Computed values

Within HSE06@PBE, the barium aluminum hafnium oxide BaAl<sub>2</sub>HfO<sub>6</sub> (space group I-42m) is found to have a theoretical E<sub>g</sub>^dir of 5.145 eV.